DFT-r2SCAN run on Ba3CdIn2O5S2 (space group I-4m2) finished: cell volume V = 501.0 Å³, number of atoms in the cell = 26
DFT-r2SCAN run on ClLuO (space group R-3m, No. 166) finished: cell volume V (hexagonal axes) = 339.1 Å³, number of formula units Z = 6, volume per atom = 18.84 Å³
DFT-r2SCAN run on DyCu2Si2 (space group P-3m1) finished: cell volume V = 88.35 Å³, number of atoms in the cell = 5
SevenNet-0 (machine-learned potential) run on Ti-V-Au compound Ti2VAu (space group P4/mmm, No. 123) finished: cell volume V (Z = 1) = 64.82 Å³, volume per atom = 16.21 Å³
CHGNet 0.3.0 (machine-learned potential) run on scandium gallium aluminum oxide ScGaAl2O6 (space group R3, No. 146) finished: cell volume V (hexagonal axes, Z = 3) = 294.6 Å³, volume per atom = 9.819 Å³
B3LYP run on trigonal Ge2Sr finished: cell volume V = 79.83 Å³, number of formula units Z = 1, volume per atom = 26.61 Å³
SevenNet-0 (machine-learned potential) run on zirconium titanium oxide ZrTi3O8 (space group I-42m, No. 121) finished: cell volume V = 253.7 Å³, number of formula units Z = 2
PET-OMat-S (machine-learned potential) run on YRuGeSi2 (space group Fmm2) finished: cell volume V (Z = 4) = 357.0 Å³
MACE-MPA-0 (machine-learned potential) run on In2PSb (space group R3m, No. 160) finished: cell volume V (hexagonal axes, 12 atoms) = 374.4 Å³
DFT-r2SCAN run on barium calcium ruthenium oxide Ba2CaRuO6 (space group Fm-3m, No. 225) (remark: not the ground state) finished: cell volume V = 580.7 Å³, number of atoms in the cell = 40
DFT-HSE06 run on Li2BrI (space group I-42d) finished: cell volume V (16 atoms) = 460.6 Å³
DFT-PBEsol run on titanium gallium carbide TiGa4C4 (space group P-3m1, No. 164) finished: cell volume V = 209.2 Å³, number of atoms in the cell = 18
MACE-MPA-0 (machine-learned potential) run on W3RuS4 (space group P-1) finished: cell volume V (16 atoms) = 257.0 Å³, volume per atom = 16.06 Å³
DFT-PBEsol run on Mn-Pd-Pt-Ni compound Mn3Pd3Pt2Ni2 (space group P4mm, No. 99) finished: cell volume V (10 atoms) = 134.7 Å³, volume per atom = 13.47 Å³
GFN1-xTB (tight binding) run on GeSi5 (space group Cmc21) finished: cell volume V = 576.7 Å³, number of formula units Z = 4
DFT-r2SCAN run on Ho2Lu4O9 (space group Cm) finished: cell volume V (Z = 2) = 393.9 Å³
DFT-PBEsol run on Na2Li2TaNb3O12 (space group R3) finished: cell volume V (hexagonal axes, 60 atoms) = 679.3 Å³
DFT-r2SCAN run on orthorhombic BaSi2 (space group Pnma, No. 62) finished: cell volume V (24 atoms) = 707.5 Å³, volume per atom = 29.48 Å³
optPBE-vdW run on barium scandium gold telluride BaScAuTe3 (space group Cmcm, No. 63) finished: cell volume V = 746.9 Å³, number of formula units Z = 4
optB88-vdW run on AlB2-type B2Ti (space group P6/mmm, No. 191) finished: cell volume V (3 atoms) = 25.71 Å³
MACE-MPA-0 (machine-learned potential) run on lutetium gallium aluminum oxide Lu2GaAlO6 (space group R3, No. 146) finished: cell volume V (hexagonal axes) = 343.9 Å³, number of atoms in the cell = 30
DFT-r2SCAN run on Ge3N2Sc8Sn (space group Amm2, No. 38) finished: cell volume V (28 atoms) = 526.9 Å³, volume per atom = 18.82 Å³
HISS run on Ca-Ni-Ga compound CaNi4Ga6 (space group P-6m2, No. 187) finished: cell volume V (11 atoms) = 159.9 Å³, volume per atom = 14.53 Å³
DFT-PBEsol run on W-Pt-Cu compound WPt2Cu (space group P4/mmm, No. 123) finished: cell volume V = 56.70 Å³, number of atoms in the cell = 4, volume per atom = 14.17 Å³
DFT-PBEsol run on omega-Zr (space group P6/mmm, No. 191) finished: cell volume V (3 atoms) = 66.59 Å³
DFT-r2SCAN run on AuCa2ClO2 (space group R-3m, No. 166) finished: cell volume V (hexagonal axes, 18 atoms) = 339.8 Å³
DFT-PBE run on B1 InSb finished: cell volume V (8 atoms) = 232.4 Å³
DFT-PBE run on rutile O2Rh finished: cell volume V (Z = 2) = 63.66 Å³
DFT-HSE06 run on GeO4Si (space group Pmmm, No. 47) finished: cell volume V = 102.1 Å³, number of atoms in the cell = 12
DFT-r2SCAN run on GdLu(PO4)2 (space group I-4m2) finished: cell volume V (Z = 2) = 286.6 Å³, volume per atom = 11.94 Å³
DFT-r2SCAN run on Zr-Fe-Cu compound Zr3Fe8Cu (space group R3m, No. 160) finished: cell volume V (hexagonal axes, 36 atoms) = 510.1 Å³
r2SCAN+rVV10 run on platinum telluride PtTe (space group P4_2/mmc, No. 131) finished: cell volume V = 104.6 Å³, number of formula units Z = 2